When tetragonal Ni₄CuAl₃ intermetallic [P4/mmm] is calculated with PET-OMat-S (machine-learned potential), the unit-cell volume (8 atoms) is 94.44 Å³.
When orthorhombic ordered BaS₀.₂₅Se₀.₇₅ [Cmmm] is calculated with DFT (LDA), the cell volume V (16 atoms) is 536.3 Å³.
When cubic TiTaCu₂ intermetallic [Fm3̄m] is calculated with PET-OMAD-S (machine-learned potential), the cell volume (16 atoms) is 228.7 Å³.
We ran r2SCAN+rVV10 on hexagonal tin(II) sulfide (SnS) [P6₃mc] and found that its volume of the conventional unit cell (Z = 2) is 109.4 Å³ and its volume per atom is 27.35 Å³.
We ran DFT (r2SCAN) on hexagonal LaGa₂ intermetallic [P6/mmm] and found that its conventional cell volume (3 atoms) is 71.57 Å³.
When trigonal MgZr intermetallic [P3̄m1] is calculated with PET-OMat-S (machine-learned potential), the volume of the conventional unit cell is 93.38 Å³ and the number of formula units Z is 2.
We ran rev-vdW-DF2 on monoclinic yttrium gallium selenide (YGa₇Se₂₀) [Cm] and found that its unit cell volume is 1435 Å³ and its number of atoms in the cell is 56.
When orthorhombic molybdenum tungsten titanium silicide (Mo₂WTiSi₄) [Pmm2] is calculated with hybrid DFT (HSE06), the unit cell volume is 116.9 Å³ and the number of formula units Z is 1.
We ran MACE-MPA-0 (machine-learned potential) on cubic RuPtCuAl intermetallic [F4̄3m] and found that its volume of the conventional unit cell is 225.7 Å³, its number of formula units Z is 4 and its volume per atom is 14.11 Å³.
We ran r2SCAN+rVV10 on orthorhombic potassium indium phosphide (K₃InP₂) [Ibam] and found that its volume of the conventional unit cell (Z = 4) is 739.0 Å³.
We ran PET-OMat-S (machine-learned potential) on monoclinic Ni₂CuAl₃ intermetallic [P2/m] and found that its unit cell volume is 74.22 Å³, its number of formula units Z is 1 and its volume per atom is 12.37 Å³.
We ran r2SCAN+D3(BJ)-ATM on chalcopyrite ZnSiAs2 [I-42d] and found that its volume of the conventional unit cell (16 atoms) is 339.3 Å³.